MoGa2MnO8 (Cmmm, orthorhombic)
functional: r2SCAN+U
net moment: 0.00 μB/atom

Tb3Si2S8I (C2/c, monoclinic)
functional: DFT-r2SCAN
mean phonon frequency (Tb): 91 cm-1
mean phonon frequency (Si): 406 cm-1
mean phonon frequency (S): 253 cm-1
mean phonon frequency (I): 77 cm-1

Y8CN3S3 (R-3m, rhombohedral)
functional: DFT-r2SCAN
elastic constant (C11): 216 GPa
elastic constant (C12): 64.2 GPa
elastic constant (C13): 64.2 GPa
elastic constant (C33): 192 GPa
elastic constant (C44): 79.5 GPa
elastic constant (C14): -10.1 GPa

Cd3HgSe3S (Amm2)
functional: PBEsol+D3
remark: doubtful: it includes the strain energy of another functional's geometry
energy of mixing from Cd3HgS4 and Cd3HgSe4 in the Amm2 structure: 7.965 meV/atom